DFT results

Q: What does HSE06 give for hexagonal Ga2 Mo1 [P6₂22, no. 180]?
A: The total magnetic moment is 0.41 μB/formula unit.

Q: What does r2SCAN+rVV10 give for monoclinic Ga1 La9 Se11 [C2, no. 5]?
A: The total magnetic moment is 0.00 μB/formula unit.

Q: What does r2SCAN give for MoAgSi2 [P21/m]?
A: The total magnetic moment is 0.00 μB/formula unit.

Q: What does LDA give for 1T-CrTe2 [P-3m1]?
A: The total magnetic moment is 2.48 μB/formula unit.

Task: estimate the HSE06 result for Li2Ta4O11 [R-3c].
Answer: total magnetic moment 0.00 μB/formula unit

Q: What does PBE give for monoclinic Mn11 Sc1 W1 [Cm, no. 8]?
A: The total magnetic moment is 0.00 μB/formula unit.

Q: What does r2SCAN+rVV10 give for tetragonal Bi1 O3 Sr1 [I4/m, no. 87]?
A: The total magnetic moment is 0.00 μB/formula unit.

Q: What does r2SCAN+rVV10 give for CaNiGa2 [Cmcm]?
A: The total magnetic moment is 0.00 μB/formula unit.

Q: What does r2SCAN give for Pd4CuInSi [P4/mmm]?
A: The total magnetic moment is 0.00 μB/formula unit.

Task: estimate the r2SCAN+U result for monoclinic Cu2 Ni2 O5 [C2/m, no. 12].
Answer: total magnetic moment 1.00 μB/formula unit

Q: What does rMS-RPBEl give for trigonal Hf1 O6 Ti1 W1 [P312, no. 149] (remark: another spin order may be lower)?
A: The total magnetic moment is 2.00 μB/formula unit.

Q: What does r2SCAN+rVV10+SOC give for RuPdPtO6 [P312] (remark: another spin order may be lower)?
A: The total magnetic moment is 1.98 μB/formula unit.

Task: estimate the r2SCAN+rVV10 result for monoclinic Cs1 Cu3 O2 [P2₁/m, no. 11].
Answer: total magnetic moment 0.00 μB/formula unit

Task: estimate the r2SCAN result for tetragonal As2 Ba1 V2 [I4/mmm, no. 139].
Answer: total magnetic moment 0.00 μB/formula unit

Task: estimate the r2SCAN+U result for triclinic O6 Rb1 V3 [P-1, no. 2] (remark: the magnetic order is undecided).
Answer: total magnetic moment 4.0 μB/formula unit

Task: estimate the LDA result for monoclinic Fe1 Ge2 Nd1 [P2₁/m, no. 11] (remark: 4f moments left out).
Answer: total magnetic moment 0.00 μB/formula unit

Q: What does r2SCAN+U give for orthorhombic Co1 F11 Sn2 [Ibam, no. 72]?
A: The total magnetic moment is 0.00 μB/formula unit.

Q: What does PBE give for orthorhombic Co25 Y4 Zr1 [Cmmm, no. 65] (remark: another spin order may be lower)?
A: The total magnetic moment is 35.01 μB/formula unit.

Task: estimate the optB88-vdW result for monoclinic Mn1 O3 Si1 [P2₁/c, no. 14] (remark: in its own antiferromagnetic order).
Answer: total magnetic moment 0.00 μB/formula unit

Task: estimate the r2SCAN result for cubic Ca1 F2 [Fm-3m, no. 225].
Answer: total magnetic moment 0.00 μB/formula unit

Q: What does r2SCAN+rVV10 give for cubic Cd6 O8 Pd1 [Fm-3m, no. 225]?
A: The total magnetic moment is 0.00 μB/formula unit.

Q: What does r2SCAN give for tetragonal Al5 Ni1 Sc1 [P4/mmm, no. 123]?
A: The total magnetic moment is 0.00 μB/formula unit.

Q: What does r2SCAN+rVV10 give for monoclinic Cs2 S2 Se1 V1 [C2/m, no. 12]?
A: The total magnetic moment is 0.00 μB/formula unit.

Q: What does r2SCAN give for cubic Au1 Sb1 Te1 [P2₁3, no. 198]?
A: The total magnetic moment is 0.00 μB/formula unit.